the Al₃Co₆Fe(102̄) surface in P2₁/m was studied in RPBE (remark: on (10−2), C nearest to Co, O to Fe), where its barrier to splitting gaseous CO2 in RPBE equals 0.535 eV.